Computed values

Calculations on La15FeGe9 [P63mc] with DFT (r2SCAN) yield an electrons outside the atoms per formula unit of 0.10.

Calculations on Sc14MgZr [Amm2] with DFT (r2SCAN) yield an electrons outside the atoms per formula unit of 0.40.

Calculations on cubic AlIrSc4 [#216] with DFT (r2SCAN) yield an electrons outside the atoms per formula unit of 0.11.

With r2SCAN+rVV10, we obtain for monoclinic Ba12P2Sb5 [#12] an electrons outside the atoms per formula unit of 0.21.

Calculations on Ba5Si2Sb [I4/mcm] with DFT (r2SCAN) yield an electrons outside the atoms per formula unit of 0.19.

Calculations on tetragonal CuZr8 [#139] with DFT (r2SCAN) yield an electrons outside the atoms per formula unit of 0.06.